Calculated properties

rhombohedral Sn$_5$STe$_4$ in R3m, #160, +3% (11-20) biaxial strain, out-of-plane dimension fixed / HSE / calculated lowest direct band-gap energy E$_{dir}$: 0.304 eV
trigonal Ag$_2$KRbTe$_2$ in P-3m1, #164, (11-20) face, 7.1 Å thick layer / r²SCAN / calculated lowest direct band-gap energy E$_{dir}$: 1.862 eV